At the r²SCAN level, Y5Cu2Ga (I4/mcm) shows a volume of the unit cell (Z = 4) of 782.4 Å³.

According to HSE06, LaScInN3 (P2/m) has a volume of the unit cell of 170.3 Å³ and a number of formula units Z of 2.

At the GGA-PBEsol level, Pd3Ni5 (Cmmm) shows a volume of the unit cell of 193.2 Å³ and a number of formula units Z of 2.

At the GGA-PBEsol level, NiAs-type niobium monosulfide (remark: doubtful: the cell may not be fully relaxed) shows a volume of the unit cell (4 atoms) of 61.67 Å³.